Simulation summary

| formula | space group | system | method | E_vac − E_VBM [eV] |
|---|---|---|---|---|
| TlSnPS4 (0 1 0) surface | Pna21 | top layer Tl (out of TlPS), then S, S, PS (out of TlPS), Sn, S, S, Sn, TlPS, S, S, S, S, TlPS and Sn, from the bulk band edges | HSE | 5.16 |
| Ba4H6O (2 0 1) surface | P42/nmc | - | r²SCAN | 4.46 |
| KIn2O3 (0 0 1) surface | I4/mmm | - | r²SCAN | 3.60 |
| Ba2Cu(BO3)2 (1 0 0) surface | C2/m | top layer Ba, then O, from the bulk band edges | r²SCAN | 3.58 |
| Zn2SiO5 (1 1 0) surface | Imm2 | top layer half a layer of O, then ZnO, from the bulk band edges | HSE | 7.69 |
| Rb2PdSe2 (0 1 1) surface | Immm | top layer Rb, then Se, from the bulk band edges | r2SCAN+rVV10 | 3.31 |
| tetragonal Na3PS4 | P-421c | (001) surface, ending in 2 S over Na, from the bulk band edges | r²SCAN | 5.86 |
| Ca3Ir(CN)3 (0001) surface | P63/m | top layer Ca3Ir(CN)3, then Ca3Ir(CN)3, from the bulk band edges | HSE | 3.48 |